Calculated properties

[DFT-r2SCAN] AlZnDy [P6_3/mmc, no. 194]: magnitude of the Al quadrupole coupling constant = 8.06 MHz, highest-frequency Al NQR line = 2.42 MHz
[DSH] ordered CuAlS1.5Te0.5 [C2, no. 5], +2.25% biaxial strain parallel to (100), zero out-of-plane strain: theoretical lowest direct band-gap energy E_dir = 2.894 eV